compound	symmetry	system	experimental value	method	electronic specific heat coefficient [mJ/(mol K²)]
FeIn₂	#69	in the unit cell of FeSn₂	-	PBEsol+DMFT	56.16
HfNbS₂Te₂	#10	two-dimensional structure, 1 layer thick	-	PBEsol+DMFT	13.422
ZrNbCN	#11	-	-	PBEsol+DMFT	3.360
manganese aluminum boride MAB phase (Mn2AlB2)	-	under biaxial strain of +1.2% in the (100) plane	-	PBEsol+DMFT	22.860
ordered W₀.₇₅Mo₀.₂₅N	#8	-	-	PBEsol+DMFT	2.702
MoCu3Te4	P-43m	-	-	PBEsol+DMFT	23.472
ZrNiAl-type LaPdSn	-	under uniaxial strain of +4.5% in the [112̄0] direction	-	PBEsol+DMFT	2.211
V₄GaSnC₂	#187	-	-	PBEsol+DMFT	15.248
MgScNi	#107	-	-	PBEsol+DMFT	4.599
B2 TaRu	-	pressure: 4.5 GPa	-	PBEsol+DMFT	9.438
TiAgGa	#38	-	-	PBEsol+DMFT	8.859
Pd₂Ag₃	#166	-	-	PBEsol+DMFT	3.095
Co₆Ag	#12	-	-	PBEsol+DMFT	137.97
KCo₂P₂	#139	-	-	PBEsol+DMFT	6.380
linzhiite (iron disilicide) (FeSi2)	-	(110) facet, 5.7 Å slab	-	PBEsol+DMFT	9.897
RhB₂	#59	-	-	PBEsol+DMFT	3.705
TiCo₄Pt	#216	-	-	PBEsol+DMFT	83.64
CoSe2	Fd-3m	-	CoSe2 (pyrite, Pa-3): Sommerfeld coefficient = 18 mJ/(mol K²) (single crystal)	PBEsol+DMFT	4.302
Ti₆AgGe	#187	-	-	PBEsol+DMFT	26.688
NbCd₃	#221	-	-	PBEsol+DMFT	4.900
ZrMo₆P₄	#187	in the unit cell of ZrFe₆P₄	-	PBEsol+DMFT	19.84
Rh₂CoGe	#139	-	-	PBEsol+DMFT	35.564
Ba₂HfNbO₆	#225	-	-	PBEsol+DMFT	10.29
Fe4Se3S3	R32	-	-	PBEsol+DMFT	40.34
NiAlP	-	slab cut parallel to the (110) plane, ≈12-Å-thick layer with the outermost Al substituted by In, indices in the ordered crystal's lattice basis	-	PBEsol+DMFT	2.487
TiMoSi	#46	-	-	PBEsol+DMFT	4.011
Ni₈AgAu	#10	-	-	PBEsol+DMFT	258.2
MoPt₂	#71	(110) facet, 6.8 Å slab	-	PBEsol+DMFT	7.122
Ti₂NiAl₈	#123	-	-	PBEsol+DMFT	16.85
Hf2PdNi3Al2	P3m1	-1% uniaxial strain along [11-20]	-	PBEsol+DMFT	13.384
CoPdNi₃	#44	under uniaxial strain of +1.2% in the [001] direction	-	PBEsol+DMFT	134.45
TaNiB	Cmcm	at 8 GPa	-	PBEsol+DMFT	2.910